## SnRuCa(100) surface (space group P4/nmm), 9.0 Å film
r²SCAN results
average distance from each atom to its closest neighbor: 2.733 angstrom
film thickness t from the outermost nuclear positions: 6.888 angstrom
shortest interatomic distance d_min: 2.601 angstrom

## Co₄LaCaP₄(101) surface (space group P4/mmm), 3.5 Å film
r²SCAN results
average distance from each atom to its closest neighbor: 2.289 angstrom
film thickness t from the outermost nuclear positions: 3.832 angstrom
shortest interatomic distance d_min: 2.108 angstrom

## Ga₂CdTe₄ (space group R-3m), on the lattice of MgGa2Te4
r²SCAN+D3(BJ) results
average distance from each atom to its closest neighbor: 2.629 angstrom
average distance from the Cd site to its 6 nearest neighbors: 2.913 angstrom

## Al₃InCd₂O₈ (space group R-3m), on the lattice of Zn2InAl3O8
r²SCAN results
average distance from each atom to its closest neighbor: 1.922 angstrom
average distance from the Cd site to its 4 nearest neighbors: 2.069 angstrom

## Ru₂ZrSi₂, (100)-oriented slab, about 8 Å thick (on the ordered crystal's own axes), with Pd for the outermost Ru
PBEsol results
average distance from each atom to its closest neighbor: 2.434 angstrom
thickness t measured between outermost atomic centres: 6.234 angstrom
distance from a substituent to the closest unsubstituted atom of the slab: 2.332 angstrom

## MgPbSn4Se6 (space group P2/m), +1.2% shear strain between [001] and [010]
r²SCAN results
average distance from each atom to its closest neighbor: 2.891 angstrom
minimum distance from Mg to its nearest neighbors: 2.794 angstrom
maximum first-shell Mg–neighbour separation r_max: 2.902 angstrom

## Ni₃Sb(111) surface (space group Pm-3m), 8.5 Å film
r²SCAN results
average distance from each atom to its closest neighbor: 2.537 angstrom
film thickness t from the outermost nuclear positions: 6.813 angstrom
shortest interatomic distance d_min: 2.518 angstrom

## ZnCuLuAs₂(11-20) surface (space group P3m1), 6.0 Å film
r²SCAN results
average distance from each atom to its closest neighbor: 2.494 angstrom
film thickness t from the outermost nuclear positions: 4.433 angstrom
shortest interatomic distance d_min: 2.362 angstrom